Calculated properties

* C14H13AgF6N5P (P-1, #2): r2SCAN+rVV10 C11 22.3 GPa, C12 11.6 GPa, C13 20.5 GPa, C22 21.1 GPa, C23 13.0 GPa, C33 40.5 GPa
* C10H14Cu2N4O8 (P-1, #2): r2SCAN+rVV10 effective mass of electrons 37.00 m0
* carborundum (Ama2, #40): AM05 calculated band-gap energy 0.00 eV [lab value: SiC (phase not stated): band gap 3.26 eV]
* CsThS2F (P2_1/m, #11): r2SCAN+rVV10 average QTAIM charge of Cs 0.86 e, average QTAIM charge of Th 2.49 e, average QTAIM charge of S -1.28 e, average QTAIM charge of F -0.79 e
* lanthanum cerium titanium oxide LaCeTi2O6 (Pmn2_1, #31): hybrid DFT (HSE06) calculated band-gap energy 1.60 eV
* lithium palladium fluoride Li3PdF6 (R-3, #148): DFT (r2SCAN) formation energy per atom -2.46 eV per atom
* calcium indium oxide Ca3InO (Pm-3m, #221): BEEF-vdW lowest ω_opt(Γ) (< 0 if imaginary) 105.5 cm⁻¹
* GaAl3P4 (P-43m), Co on Al's site: the study of a defect in HSE06 (with r2SCAN's lattice and size correction) HSE06 acceptor ionisation energy of the defect, measured from the top of the valence band 0.41 eV, ionisation energy of the defect's deepest level with respect to the nearer band edge (HSE06) 0.41 eV